First-principles data

WRu3Al2 [Cmmm] by PET-MAD-S 1.6 (machine-learned potential) => bulk modulus K 218 GPa
NiPt2Pd [P4/mmm] by PBEsol => DOS within ~0.2 eV of EF 1.397 states/eV per atom, mean Fermi speed 3.195 10⁵ m/s, electron spin polarization in an energy window around EF -23.72 %, G_VRH 89.34 GPa, Young's modulus (Voigt–Reuss–Hill average) 239.0 GPa, C11 404.4 GPa